{"formula": "6H SiC(0001)B deposited on Be2C(111)", "xc": "r²SCAN+rVV10", "ideal work of separation (W_sep) [J/m2]": 2.69, "d_min (film–substrate) [Å]": 1.74, "interface dipole potential [eV]": -0.565}
{"formula": "Sr2ZnBiP", "sg": "P21/m, no. 11", "case": "lithium on the strontium site (Li_Sr), atomic position 2e: 0.19, 0.25, 0.39", "xc": "HSE06 hybrid DFT", "ε(0/1-) − Ev [eV]": 0.00, "Ec − ε(0/1-) [eV]": 0.84}
{"formula": "Rh2TiAl", "sg": "I4/mmm, no. 139", "case": "(101) slab, outermost layer a half-occupied layer of Rh, subsurface Ti", "xc": "r2SCAN meta-GGA", "workfunction [eV]": 4.00}
{"formula": "Ru2AuGa3", "sg": "P4/mmm, no. 123", "xc": "r2SCAN meta-GGA", "mean imaginary part of the interband dielectric function from 800 to 2500 nm": 22}
{"formula": "Ag2SO4", "sg": "Fd-3m", "xc": "r2SCAN meta-GGA", "4d-projected electron count per Ag site in the occupied bands": 9.9, "centroid of the occupied Ag 4d PDOS (E_VBM = 0) [eV]": -1.91, "3p-projected electron count per S site in the occupied bands": 1.2, "centroid of the occupied S 3p PDOS (E_VBM = 0) [eV]": -7.06, "2p-projected electron count per O site in the occupied bands": 4.9, "centroid of the occupied O 2p PDOS (E_VBM = 0) [eV]": -3.88}
{"formula": "MgLa2Cu3Al4", "sg": "P-4m2, no. 115", "xc": "DFT (PBEsol)", "remark": "without LO-TO splitting", "highest-frequency Γ mode without LO–TO splitting [1/cm]": 328}
{"formula": "Ba2MgC6O6N6", "sg": "R-3, no. 148", "case": "lithium on the magnesium site (Li_Mg), in equilibrium with the host's decomposition products", "xc": "r²SCAN with HSE06 band edges", "remark": "further charges may be stable", "formation energy with the Fermi level at midgap [eV]": 0.82}
{"formula": "SmErIn2Se4", "sg": "P2/m, no. 10", "xc": "r²SCAN+rVV10 shifted to the HSE06 gap", "nb(589 nm)": 3.23, "a-axis refractive index at 589 nm": 3.25, "refractive index along c* at a wavelength of 589 nm": 3.60}
{"formula": "TbYO2(OH)2", "sg": "Pm, no. 6", "xc": "r2SCAN meta-GGA", "effective electron mass in the b direction [m_0]": 0.41, "me* at 8° from the (100) plane normal [m_0]": 0.51, "electron mass 8° off the c-axis [m_0]": 0.60}
{"formula": "Li3TlCl6", "sg": "C2/m, no. 12", "xc": "r2SCAN meta-GGA", "ΔHf [eV/atom]": -1.57}
{"formula": "Al5B2P2N5", "sg": "R3m, no. 160", "xc": "mBEEF", "remark": "doubtful: it includes the strain energy of another functional's geometry", "ΔHf [eV/atom]": -0.92}
{"formula": "TlMnTeO6", "sg": "P312, no. 149", "xc": "r2SCAN meta-GGA", "reflectance trough wavelength [nm]": 540, "reflectance R(λ_dip) [%]": 14}
{"formula": "CdIrF6", "sg": "R-3", "xc": "r2SCAN meta-GGA", "mean atomic volume [Å³/atom]": 14.0}
{"formula": "CuFeAlO4", "sg": "P21, no. 4", "case": "for T = 300 K", "xc": "r²SCAN+U", "cutoff frequency for 50% of the phonon heat transport in 100 nm grains [1/cm]": 85, "cutoff frequency for 90% of the phonon heat transport in 100 nm grains [1/cm]": 188}
{"formula": "Ruddlesden-Popper Sr2TiO4", "sg": "I4/mmm", "observed": "linear thermal expansion coefficient = 12.25 10⁻⁶/K (K2NiF4 type, along a, 298 to 1273 K)", "xc": "r²SCAN, quasi-harmonic to first order", "r2SCAN-calculated average linear thermal expansivity at T = 300 K [×10⁻⁶ K⁻¹]": 11.0, "r2SCAN average linear TEC in the range 300–1000 K [×10⁻⁶ K⁻¹]": 12.3, "average Grüneisen parameter at 300 K (r2SCAN)": 1.80, "isochoric temperature derivative of pressure at 300 K from r2SCAN [MPa/K]": 4.47}
{"formula": "Ag3CuIn4Te8", "sg": "P-4, no. 81", "case": "(101) slab, outermost layer Te, subsurface Te, 2 In, Te, Te and 2 In and, on the other side, outermost layer Ag, subsurface Ag and 2 Te", "xc": "r²SCAN+rVV10", "avg. surface energy γs [J/m2]": 0.43, "isotropic part of the mean tensile surface stress [N/m]": 0.2}